{"formula": "Ag₂Cr₃Cs₂O₁₁", "sg": "#1", "xc": "r²SCAN+U", "density [g/cm³]": 3.60, "energy above competing phases [meV/atom]": 45}
{"formula": "CuLaZn₃", "sg": "#63", "xc": "r²SCAN", "density [g/cm³]": 7.06, "cohesive energy [eV/atom]": 2.75, "states at Fermi level [per eV per atom]": 0.666}
{"formula": "Sb (antimony)", "sg": "#15", "xc": "GGA-PBE", "density [g/cm³]": 6.58, "energy above competing phases [meV/atom]": 99, "cohesive energy [eV/atom]": 2.60, "states at Fermi level [per eV per atom]": 0.39, "experiment": "Sb (R-3m): density 6.62 g/cm³ (as-cast), cohesive energy 262 kJ/mol, or 2.72 eV per atom (atomisation energy)"}
{"formula": "Br₂F₂Ta", "sg": "#14", "xc": "r²SCAN+rVV10", "density [g/cm³]": 5.64, "cohesive energy [eV/atom]": 4.68}
{"formula": "(C₃H₃N₃)₂(I₂)", "sg": "#2", "xc": "r²SCAN+D4", "density [g/cm³]": 2.32, "energy above competing phases [meV/atom]": 312}
{"formula": "AcLa₄", "sg": "#63", "xc": "r²SCAN+rVV10", "density [g/cm³]": 6.88, "energy above competing phases [meV/atom]": 7, "cohesive energy [eV/atom]": 4.15, "states at Fermi level [per eV per atom]": 1.54}
{"formula": "CaIn₄Sn₃", "sg": "#123", "xc": "GGA-PBE", "density [g/cm³]": 6.46, "energy above competing phases [meV/atom]": 49, "cohesive energy [eV/atom]": 2.73, "states at Fermi level [per eV per atom]": 0.54}
{"formula": "AlGa₁₅H₁₆O₃₂", "sg": "#3", "xc": "r²SCAN", "density [g/cm³]": 5.37}
{"formula": "LuAgAu2O4", "sg": "P-1", "xc": "vdW-DF3-opt2", "density [g/cm³]": 10.03, "energy above competing phases [meV/atom]": 89}
{"formula": "Mn2FeCo", "sg": "P4/mmm", "xc": "r²SCAN", "density [g/cm³]": 7.44, "cohesive energy [eV/atom]": 3.92}
{"formula": "CoF₅K₂", "sg": "#123", "xc": "r²SCAN", "density [g/cm³]": 3.03, "cohesive energy [eV/atom]": 4.02}
{"formula": "AuI₄Li", "sg": "#14", "xc": "r²SCAN+D4", "density [g/cm³]": 5.80, "energy above competing phases [meV/atom]": -10}